r2SCAN run on monoclinic MgCu2SnTeSe3 (Cm) (remark: doubtful: the gap is so narrow that the bands may be inverted) finished: hole mass (harmonic mean over directions) = 0.177 m_e
rMS-RPBEl run on Al6AsN5 (P31m) (remark: doubtful) finished: hole mass (harmonic mean over directions) = 1.676 m_e
LDA run on monoclinic SnPt2O6 (C2/m) (remark: doubtful) finished: hole mass (harmonic mean over directions) = 2.151 m_e
r²SCAN+D3(BJ)+SOC run on monoclinic Zn2Si2P3Sb (C2) finished: hole mass (harmonic mean over directions) = 0.229 m_e
PBEsol run on orthorhombic Ba4SeSH4 (Cmmm) (remark: doubtful) finished: hole mass (harmonic mean over directions) = 1.431 m_e
mBJ run on trigonal MgZn2S2Te (P3m1) finished: hole mass (harmonic mean over directions) = 0.394 m_e
r²SCAN+rVV10 run on tetragonal CaBaTi2O6 (P4mm) finished: hole mass (harmonic mean over directions) = 1.401 m_e
PBEsol run on NaLi2LaP2 (P-3m1) finished: hole mass (harmonic mean over directions) = 0.485 m_e, shear modulus (Hill average) = 44.89 GPa, Young's modulus (Hill average) = 105.3 GPa, elastic constant C11 = 125.0 GPa, elastic constant C12 = 26.40 GPa
r2SCAN run on orthorhombic Al5Sb3Se3 (Pmm2) finished: hole mass (harmonic mean over directions) = 0.287 m_e
PBEsol run on monoclinic Ga2Al2P3Sb (Cm) finished: hole mass (harmonic mean over directions) = 0.221 m_e, shear modulus (Hill average) = 42.67 GPa, Young's modulus (Hill average) = 107.7 GPa, Poisson's ratio (Hill average) = 0.262, Vickers hardness (empirical estimate) = 6.443 GPa
r2SCAN run on monoclinic Mg4O3F2 (C2/m) finished: hole mass (harmonic mean over directions) = 2.578 m_e
r2SCAN run on TiO2(B) (C2/m), -0.5% uniaxial strain along [100] finished: hole mass (harmonic mean over directions) = 3.766 m_e, energy relative to the unstrained cell = 0.232 meV/atom, uniaxial stress, positive in tension = -1.082 GPa; vs expt.: unstrained TiO2 (anatase, I41/amd): hole mass 0.8 m_e (298 K)
LDA run on trigonal SnPt2Se6 (P-31m) finished: hole mass (harmonic mean over directions) = 0.717 m_e
vdW-DF2 run on monoclinic Mg2CdSn3O6 (Cm), +4.5% shear deformation between [100] and [010] (remark: doubtful) finished: hole mass (harmonic mean over directions) = 0.924 m_e
SCAN+rVV10 run on BeCd2O3 (Imm2) (remark: doubtful) finished: hole mass (harmonic mean over directions) = 0.498 m_e
r2SCAN run on monoclinic C6H7NSe3 (P21/m) (remark: doubtful) finished: hole mass (harmonic mean over directions) = 1.292 m_e